DFT results

YScIr2 (space group P4/mmm, no. 123)
functional: DFT-r2SCAN
unscreened free-carrier plasma energy ħω_p: 5.36 eV
minimum unscreened plasma energy over polarizations: 4.74 eV
position of the lowest plasmon resonance: 11.95 eV
−ε′/ε″ (633 nm): 0.81
solar absorptance of an opaque sample: 37 %
daylight transmittance of a 10 nm film: 43 %

Ba4PtAg3 (space group Pmm2, no. 25)
functional: DFT-r2SCAN
unscreened free-carrier plasma energy ħω_p: 3.26 eV
minimum unscreened plasma energy over polarizations: 2.29 eV
position of the lowest plasmon resonance: 6.94 eV
−ε′/ε″ (633 nm): 0.24
solar absorptance of an opaque sample: 50 %
daylight transmittance of a 10 nm film: 44 %

LaAuIn5 (space group P4/mmm, no. 123)
functional: DFT-r2SCAN
unscreened free-carrier plasma energy ħω_p: 5.20 eV
minimum unscreened plasma energy over polarizations: 4.41 eV
position of the lowest plasmon resonance: 11.73 eV
−ε′/ε″ (633 nm): 0.67
solar absorptance of an opaque sample: 30 %
daylight transmittance of a 10 nm film: 20 %

Ca2Ni3CuSb4 (space group P-4m2, no. 115)
functional: DFT-r2SCAN
unscreened free-carrier plasma energy ħω_p: 4.14 eV
minimum unscreened plasma energy over polarizations: 3.59 eV
position of the lowest plasmon resonance: 14.63 eV
−ε′/ε″ (633 nm): 0.07
solar absorptance of an opaque sample: 45 %
daylight transmittance of a 10 nm film: 49 %